Calculated properties

NaLiBe2P2 [P-3m1, #164]
functional: vdW-DF2
volume of the unit cell: 97.10 Å³
number of formula units Z: 1

ScCuAl4Ge2 [R-3m, #166]
functional: PET-OMat-S (machine-learned potential)
volume of the unit cell (hexagonal axes): 436.4 Å³
number of formula units Z: 3